Computed values

ScIn(AsO4)2 in I-4m2 by r2SCAN => n_o 1.890, n (E ∥ c) 2.030
CaAgRhF6 in P4_2nm by r2SCAN => n_o 1.694, n (E ∥ c) 1.696
ZnGaON in Pmc21 by r2SCAN => index of refraction for a-polarized light 2.200, refractive index n_b (E ∥ b) 2.217, n (E ∥ c) 2.244